Calculated properties

Q: What does r2SCAN with HSE06 band edges give for a native Si interstitial (Si_i) in X2-Y2SiO5 [C2/c] (at the chemical potential limit most favorable to the defect)?
A: The formation energy in the +4 charge state with the Fermi level at the valence band maximum is -10.62 eV, the formation energy in the +3 charge state with the Fermi level at the valence band maximum is -6.94 eV, the formation energy in the +2 charge state with the Fermi level at the valence band maximum is -4.47 eV, the formation energy in the +1 charge state with the Fermi level at the valence band maximum is 0.50 eV, the formation energy in the 0 charge state with the Fermi level at the valence band maximum is 4.45 eV and the formation energy in the -1 charge state with the Fermi level at the valence band maximum is 9.91 eV.

Task: estimate the r2SCAN with HSE06 band edges result for an Au-site vacancy (VAu) in KAuS5 [Ibam] (at the chemical potential limit most favorable to the defect) (remark: From another starting structure this defect rearranged the whole cell, so a lower form exists, its energies are upper limits, and its levels may be wrong).
Answer: formation energy in the +1 charge state with the Fermi level at the valence band maximum 0.28 eV, formation energy in the 0 charge state with the Fermi level at the valence band maximum 1.04 eV and formation energy in the -1 charge state with the Fermi level at the valence band maximum 2.18 eV

Task: estimate the r2SCAN+rVV10 with HSE06 band edges result for F replacing Te (FTe) in HgCdTe2 [Pmn21] (under growth conditions most conducive to the defect, on the 2a site at (0, 0.42, 0.87)).
Answer: formation energy in the +1 charge state with the Fermi level at the valence band maximum 0.90 eV and formation energy in the -1 charge state with the Fermi level at the valence band maximum 1.99 eV

Q: What does r2SCAN with HSE06 band edges give for Cr replacing Zn (CrZn) in orthorhombic ZnSiN2 (at the chemical potential limit most favorable to the defect) (remark: further charges may be stable)?
A: The formation energy in the +3 charge state with the Fermi level at the valence band maximum is -2.05 eV, the formation energy in the +2 charge state with the Fermi level at the valence band maximum is -2.30 eV, the formation energy in the +1 charge state with the Fermi level at the valence band maximum is -1.16 eV, the formation energy in the 0 charge state with the Fermi level at the valence band maximum is 1.41 eV and the formation energy in the -1 charge state with the Fermi level at the valence band maximum is 5.38 eV.

Q: What does r2SCAN with HSE06 band edges give for vanadium replacing Sc in Sr2ScTaO6 [P21/c] (at the chemical potential limit most favorable to the defect)?
A: The formation energy in the +2 charge state with the Fermi level at the valence band maximum is -5.04 eV, the formation energy in the +1 charge state with the Fermi level at the valence band maximum is -2.73 eV, the formation energy in the 0 charge state with the Fermi level at the valence band maximum is 0.17 eV and the formation energy in the -1 charge state with the Fermi level at the valence band maximum is 3.98 eV.

Task: estimate the r2SCAN with HSE06 band edges result for antisite Ag on the Sb sublattice (AgSb) in AgGeSbO5 [C2/c] (at the chemical potential limit most favorable to the defect) (remark: further charges may be stable).
Answer: formation energy in the -2 charge state with the Fermi level at the valence band maximum 7.31 eV and formation energy in the -3 charge state with the Fermi level at the valence band maximum 9.91 eV

Task: estimate the r2SCAN with HSE06 band edges result for antisite Er on the Hf sublattice (ErHf) in Er2HfS5 [Pnma] (at the chemical potential limit most favorable to the defect) (remark: further charges may be stable).
Answer: formation energy in the +1 charge state with the Fermi level at the valence band maximum 1.43 eV, formation energy in the 0 charge state with the Fermi level at the valence band maximum 1.39 eV and formation energy in the -1 charge state with the Fermi level at the valence band maximum 1.45 eV

Task: estimate the r2SCAN with HSE06 band edges result for Al replacing C (AlC) in CaB2C2 [I4/mcm] (at the chemical potential limit most favorable to the defect) (remark: further charges may be stable).
Answer: formation energy in the +3 charge state with the Fermi level at the valence band maximum 3.52 eV

Q: What does r2SCAN with HSE06 band edges give for Al on Ge's site in Mg2GeS4 [Pnma] (in the growth that favours it most)?
A: The formation energy in the +1 charge state with the Fermi level at the valence band maximum is 1.02 eV, the formation energy in the 0 charge state with the Fermi level at the valence band maximum is 1.08 eV and the formation energy in the -1 charge state with the Fermi level at the valence band maximum is 1.82 eV.

Task: estimate the r2SCAN with HSE06 band edges result for a S-site vacancy (VS) in Mg2ZnS3 [Cc] (under growth conditions most conducive to the defect, on the 4a site at (0.38, 0.08, 0.13)).
Answer: formation energy in the +2 charge state with the Fermi level at the valence band maximum -1.87 eV, formation energy in the +1 charge state with the Fermi level at the valence band maximum 0.44 eV, formation energy in the 0 charge state with the Fermi level at the valence band maximum 2.52 eV, formation energy in the -1 charge state with the Fermi level at the valence band maximum 6.25 eV and formation energy in the -2 charge state with the Fermi level at the valence band maximum 10.22 eV

Task: estimate the r2SCAN with HSE06 band edges result for Cl on O's site in Y2WO6 [P212121] (site 4a at 0.18 0.64 0.82, in the growth that favours it most) (remark: further charges may be stable).
Answer: formation energy in the +1 charge state with the Fermi level at the valence band maximum -2.31 eV and formation energy in the 0 charge state with the Fermi level at the valence band maximum 1.62 eV

Q: What does r2SCAN with HSE06 band edges give for La replacing C (LaC) in 3C-SiC [F-43m] (at the chemical potential limit most favorable to the defect) (remark: further charges may be stable)?
A: The formation energy in the +3 charge state with the Fermi level at the valence band maximum is 8.06 eV, the formation energy in the +2 charge state with the Fermi level at the valence band maximum is 9.07 eV, the formation energy in the +1 charge state with the Fermi level at the valence band maximum is 10.94 eV, the formation energy in the 0 charge state with the Fermi level at the valence band maximum is 12.84 eV and the formation energy in the -1 charge state with the Fermi level at the valence band maximum is 15.46 eV.